Computed values

When C14H19NO in #7 is calculated with r2SCAN+rVV10, the average partial charge on carbon by Bader partitioning is 0.07 e, the average partial charge on hydrogen by Bader partitioning is 0.07 e, the average partial charge on oxygen by Bader partitioning is -1.20 e and the average partial charge on nitrogen by Bader partitioning is -1.09 e. When tantalum germanide (Ta3Ge2) in #127 is calculated with r²SCAN, the average partial charge on tantalum by Bader partitioning is 0.81 e and the average partial charge on germanium by Bader partitioning is -1.21 e. We ran r2SCAN+U+rVV10 on Mn2ZrF8·6H2O in #15 and found that its average partial charge on manganese by Bader partitioning is 1.64 e, its average partial charge on zirconium by Bader partitioning is 2.89 e, its average partial charge on oxygen by Bader partitioning is -1.28 e, its average partial charge on hydrogen by Bader partitioning is 0.65 e and its average partial charge on fluorine by Bader partitioning is -0.79 e. When HfTiSn intermetallic in #189 is calculated with r²SCAN, the average partial charge on hafnium by Bader partitioning is 1.04 e, the average partial charge on titanium by Bader partitioning is 0.95 e and the average partial charge on tin by Bader partitioning is -1.99 e.